First-principles data

orthorhombic Hg3Te2S in Imm2 by r2SCAN+rVV10 => energy above hull 29 meV/atom, cohesive energy 1.88 eV/atom, states at Fermi level 0.006 per eV per atom, unenhanced Sommerfeld coefficient 0.084 mJ/(mol K²), density 7.83 g/cm³, formation energy with spin-orbit coupling -0.174 eV/atom